Compound & Symmetry & System & Theory & Remark & Result & lab value \\
\hline
InGa5Sb6 & P3m1, #156 & - & r²SCAN & - & volume 29.9 Å³ per atom & - \\
Sc2CrAuC & Cmmm, #65 & spins parallel & mBEEF & - & calculated band gap 0.00 eV & - \\
SrCaAuZn & Amm2, #38 & - & r²SCAN & - & unscreened plasma energy of free electrons 4.06 eV; least unscreened plasma energy over polarisations 3.09 eV; lowest plasmon 3.92 eV; width of clear window above plasmon 0.00 eV; plasmonic quality −ε1/ε2 at 633 nm 1.3; sunlight absorbed by an opaque piece 32 % & - \\
Hf2RhIrGe2 & Pmc21 & - & r²SCAN & - & states at the Fermi level per eV per atom of its element (Hf 5d) 0.85; states at the Fermi level per eV per atom of its element (Rh 4d) 0.66; states at the Fermi level per eV per atom of its element (Ir 5d) 0.65; states at the Fermi level per eV per atom of its element (Ge 4s) 0.014; states at the Fermi level per eV per atom of its element (Ge 4p) 0.26 & - \\
Li2CuO2 & C2/m, #12 & - & r2SCAN + SOC & - & orbital moments (spins along b, Cu) 0.022 μB; orbital moments (spins along [0.42 0 1], Cu) 0.021 μB & - \\
MoAl2 & Cmcm, #63 & - & r²SCAN & - & permittivity at 633 nm (ε1) 16; permittivity at 633 nm (ε2) 14 & - \\
AsTe2 & P21 & - & r2SCAN + SOC & - & r2SCAN gap with the coupling 0.00 eV & - \\
Ag2TeS & Cmc21, #36 & - & r2SCAN+rVV10 & - & states at Fermi level with spin-orbit coupling 0.10 per eV per atom & - \\
glassy Al23.3B19.1O45.5N12.1 & - & - & r2SCAN with HSE06's shift & a learned potential made the glass & calculated Tauc gap 5.407 eV; refractive index at 633 nm 1.691 & - \\
CuBr3 & P-1, #2 & - & r2SCAN+rVV10 & - & absorption of a small sphere in water (400 to 700 nm) 21 μm²/μm³; absorption of a small sphere in water (700 to 1350 nm) 7.6 μm²/μm³ & - \\
NiAl(110) on Sr2TiO4(001) (K2NiF4 structure) & - & - & r2SCAN+rVV10 & this method failed a lab check: a work of adhesion's change between two substrates & work of separation 1.16 J/m²; work of adhesion (at most twice the metal's surface energy) 1.16 J/m²; contact angle 115 degrees & - \\
Ca2MgS3 & P-3m1, #164 & - & r²SCAN & - & mean electron mass 0.46 electron masses & - \\
Sc2Se3 & C2/m, #12 & - & HSE06 & - & calculated least direct gap 2.16 eV; calculated band gap with spin-orbit coupling 1.24 eV; calculated least direct gap with spin-orbit coupling 2.14 eV & Sc2Se3 (Fddd): band gap = 2.13 eV \\
Rb2GdTbS4 & P-3m1 & - & r2SCAN+rVV10 & - & hole mass (in the ab plane) 0.78 m_e; hole mass (along c) 40 m_e & - \\
Ba2TiSnO6 & Fm-3m, #225 & -1.5% biaxial strain in the (001) plane & PBEsol & - & volume 13.0 Å³ per atom & - \\
Ba2HfMoO6 & Fm-3m, #225 & neutral missing Ba atom, 40-atom cell & PBEsol+DMFT & - & largest lasting moment of a d shell in the paramagnet 1.090 μB; largest instantaneous moment of a d shell 1.833 μB & - \\